Simulation summary

Compound, Space group, Functional, Result
InAlMgO4, "R3m, no. 160", SevenNet-l3i5 (machine-learned potential), volume of the unit cell (hexagonal axes) 242.3 Å³; number of atoms in the cell 21
CaYMg6, "Amm2, no. 38", r2SCAN, volume of the unit cell (16 atoms) 414.7 Å³
LuVO3, "Pnma, no. 62", r²SCAN+rVV10, volume of the unit cell 215.8 Å³; number of atoms in the cell 20
CoNiCuAl, "F-43m, no. 216", PBEsol, volume of the unit cell (Z = 4) 176.9 Å³
TaInS2, "P-6m2, no. 187", r²SCAN+rVV10, volume of the unit cell (Z = 1) 82.45 Å³
Mg4P6As12S, "I-43m, no. 217", r2SCAN, volume of the unit cell (46 atoms) 1198 Å³
WIr2Ni, "I4/mmm, no. 139", HISS, volume of the unit cell (8 atoms) 107.3 Å³; volume per atom 13.41 Å³
BaSi2, "Fd-3m, no. 227", r²SCAN+rVV10, volume of the unit cell (48 atoms) 1384 Å³